First-principles data

At the DFT (r2SCAN) level, cubic Sc-Pt-In compound ScPt<sub>2</sub>In (Fm-3m) shows a cell volume (Z = 4) of 280.6 Å³.

At the r2SCAN+U level, LiV2O2F2 (I41md) shows a cell volume (Z = 4) of 313.6 Å³ and a volume per atom of 11.20 Å³.

According to PET-OMat-S (machine-learned potential), tetragonal Fe-Pt-Mn compound Fe<sub>2</sub>Pt<sub>3</sub>Mn<sub>3</sub> (P-4m2) (remark: not the ground state) has a cell volume (8 atoms) of 109.3 Å³.

At the HSEsol level, tetragonal barium cadmium phosphide (BaCd<sub>2</sub>P<sub>2</sub>) (I4/mmm) shows a cell volume of 239.5 Å³ and a number of formula units Z of 2.

According to DFT (PBEsol), orthorhombic La-Tl-In compound La<sub>6</sub>TlIn<sub>3</sub> (Pmm2) has a cell volume of 306.8 Å³, a number of atoms in the cell of 10 and a volume per atom of 30.68 Å³.

According to PET-MAD-S 1.6+D3(BJ) (machine-learned potential), rhombohedral Sb<sub>2</sub>STe<sub>2</sub> (R3m) has a cell volume (hexagonal axes) of 442.8 Å³, a number of formula units Z of 3 and a volume per atom of 29.52 Å³.

According to DFT (PBE), orthorhombic potassium lanthanum zirconium oxide (KLaZr<sub>2</sub>O<sub>6</sub>) (Amm2) has a cell volume (Z = 2) of 290.2 Å³ and a volume per atom of 14.51 Å³.

At the DFT (r2SCAN) level, hexagonal aluminum niobium oxide (AlNb<sub>3</sub>O<sub>9</sub>) (P-6c2) shows a cell volume of 505.2 Å³ and a number of atoms in the cell of 26.

At the r2SCAN+rVV10 level, trigonal thallium gallium zirconium bromide (TlGaZrBr<sub>6</sub>) (P-31c) shows a cell volume of 624.2 Å³ and a number of formula units Z of 2.

According to r2SCAN+rVV10, monoclinic francium rubidium hydride (Fr<sub>5</sub>RbH<sub>6</sub>) (C2/m) has a cell volume (24 atoms) of 761.3 Å³.

According to hybrid DFT (HSE06), trigonal La<sub>3</sub>Ga<sub>5</sub>SiO<sub>14</sub> (P3) has a cell volume of 295.6 Å³ and a number of atoms in the cell of 23.

At the PBE+U level, tetragonal ordered Cs<sub>0.5</sub>Na<sub>1.5</sub>MnF<sub>6</sub> (P-4m2) shows a cell volume of 281.0 Å³ and a number of atoms in the cell of 18.